First-principles data

Ca2Rh3IrSn4 [P-4m2] / r²SCAN / permittivity at 633 nm (ε1): -7.2 / permittivity at 633 nm (ε2): 12
LaNiIn₅ [P4/mmm] / r²SCAN / permittivity at 633 nm (ε1): -8.8 / permittivity at 633 nm (ε2): 28
ordered W₀.₇₅Mo₀.₂₅ [Cmmm] / r²SCAN / permittivity at 633 nm (ε1): 6.2 / permittivity at 633 nm (ε2): 28
La2Pd4AlSn3 [P-4m2] / r²SCAN / permittivity at 633 nm (ε1): -3.2 / permittivity at 633 nm (ε2): 14
Pt₂AlSn [P2₁/m] / r²SCAN / permittivity at 633 nm (ε1): -6.4 / permittivity at 633 nm (ε2): 13
LuTe3 [Cmcm] / r2SCAN+rVV10 / permittivity at 633 nm (ε1): -3.7 / permittivity at 633 nm (ε2): 2.7
TlCu2S2 [I4/mmm] / r²SCAN / permittivity at 633 nm (ε1): 9.7 / permittivity at 633 nm (ε2): 1.6
Ta₂Nb₂Pd [I4/mmm] / r²SCAN / permittivity at 633 nm (ε1): -8.4 / permittivity at 633 nm (ε2): 29